When PdPt2Ga6 (P-3m1) is calculated with DFT-r2SCAN, the formation energy relative to the convex hull is 8 meV per atom, the cohesive energy (E_coh) is 4.18 eV per atom, the density of states at the Fermi level is 0.35 per eV per atom, the γ_band is 7.38 mJ/(mol K²), the density ρ is 9.72 g/cc and the formation energy per atom including spin-orbit coupling is -0.557 eV per atom.

When La4AlSn3 (Pmm2) is calculated with DFT-r2SCAN, the formation energy relative to the convex hull is 39 meV per atom, the cohesive energy (E_coh) is 4.45 eV per atom, the density of states at the Fermi level is 0.52 per eV per atom, the γ_band is 9.68 mJ/(mol K²), the density ρ is 6.15 g/cc and the formation energy per atom including spin-orbit coupling is -0.820 eV per atom.

We ran DFT-r2SCAN on the zirconium platinum silicide ZrPtSi (Pnma) and found that its formation energy relative to the convex hull is 0.0 meV per atom, its cohesive energy (E_coh) is 6.58 eV per atom, its density of states at the Fermi level is 0.09 per eV per atom, its γ_band is 0.60 mJ/(mol K²), its density ρ is 10.64 g/cc and its formation energy per atom including spin-orbit coupling is -1.226 eV per atom.

When Ca3Mg2Cu7 (R-3m) is calculated with DFT-r2SCAN, the formation energy relative to the convex hull is 57 meV per atom, the cohesive energy (E_coh) is 3.14 eV per atom, the density of states at the Fermi level is 0.51 per eV per atom, the γ_band is 14.5 mJ/(mol K²) and the density ρ is 4.84 g/cc.